Calculated properties

| Compound | Symmetry | Method | Result |
|---|---|---|---|
| AlCuO4Si | Imma | MACE-MPA-0 (machine-learned potential) | volume of the conventional unit cell (Z = 4) 272.0 Å³ |
| MgAg2C2O6 | P-3 | r2SCAN+rVV10 | volume of the conventional unit cell (11 atoms) 127.7 Å³ |